Task: estimate the DFT-r2SCAN result for BiMg2Ni3 [P-3m1, #164].
Answer: crystallographic density Dx 8.04 g/cc, E_compound − E_competing phases 179 meV atom⁻¹, energy of cohesion 3.28 eV atom⁻¹ and density of states at the Fermi level 0.54 per eV per atom

Q: What does a test of r2SCAN's magnetic order (no splitting calculated) give for Fe3O12PdSm4 [P-1, #2]?
A: The average altermagnetic splitting ⟨ΔE⟩ from HSE06 is 0.000 eV.